Computed values

When p-type transport in trigonal Ba2H3Br [P-3m1, trigonal] is calculated with r²SCAN+SOC, the S (300 K, doping 1e+18 cm⁻³) is 490 μV K⁻¹, the S (300 K, doping 1e+19 cm⁻³) is 293 μV K⁻¹, the S (300 K, doping 1e+20 cm⁻³) is 108 μV K⁻¹ and the S (300 K, doping 1e+21 cm⁻³) is 13 μV K⁻¹.

We ran r2SCAN on a random mixed crystal of GdAl0.375Ga0.625O3 [Pnma, orthorhombic] and found that its mean Al–O NN distance is 1.92 Å and its mean Ga–O NN distance is 1.98 Å.

When Cd4Zn3S6Se [R3m] (+0.5% biaxial strain in the (0001) plane) is calculated with HSE06, the calculated min. direct gap is 1.731 eV, the E(ε) − E(0) is 0.399 meV per atom and the average in-plane stress (tensile positive) is 0.541 GPa.

We ran PBEsol on TaSnSe2 [P-6m2] (-2.25% uniaxial strain along [1-100], other dimensions held) and found that its calculated E_g is 0.00 eV.

We ran PBEsol on tetragonal NpAu2Ge2 (neptunium gold germanide) [I4/mmm, tetragonal] (remark: not the ground state) and found that its mass density is 13.43 g cm⁻³, its mean nearest-neighbor separation is 2.635 Å, its lattice constant a is 4.225 Å, its c is 10.75 Å and its average distance from the Ge site to its 5 nearest neighbors is 2.548 Å.

We ran r²SCAN+rVV10 on triclinic C14H20CoCuN4O12 [P-1, triclinic] and found that its 11 component of the elastic stiffness tensor in Voigt notation is 26.7 GPa, its 12 component of the elastic stiffness tensor in Voigt notation is 21.3 GPa, its 13 component of the elastic stiffness tensor in Voigt notation is 21.3 GPa, its 22 component of the elastic stiffness tensor in Voigt notation is 70.4 GPa, its 23 component of the elastic stiffness tensor in Voigt notation is 11.3 GPa and its 33 component of the elastic stiffness tensor in Voigt notation is 45.5 GPa.

We ran r²SCAN with HSE06 band edges on an interstitial Li atom in Rh2O3(II) (optimal growth conditions for forming the defect) and found that its formation energy at the VBM for charge state +1 is 1.50 eV and its formation energy at the VBM for charge state 0 is 3.98 eV.

We ran r2SCAN on trigonal GaCsPH [P3m1, trigonal] and found that its lowest optical phonon frequency at Γ (imaginary shown as negative) is 71.73 1/cm, its average high-frequency dielectric constant is 6.256 and its directionally averaged long-wavelength refractive index is 2.501.